DFT results

We ran PBEsol+DMFT on 1T-NbS2 (P-3m1) and found that its Sommerfeld coefficient γ is 5.226 mJ/(mol K²). As measured, NbS2 (2H, P63/mmc) has a Sommerfeld coefficient of 18 mJ/(mol K²) (approximate value). When Ag2PF6 (No. 15) is calculated with r²SCAN, the E_above_hull is 38 meV atom⁻¹, the cohesive energy per atom is 3.74 eV/atom, the D(E_F) is 0.012 per eV per atom, the unrenormalized Sommerfeld coefficient γ_0 is 0.27 mJ/(mol K²) and the calculated density is 4.93 g/cm^3.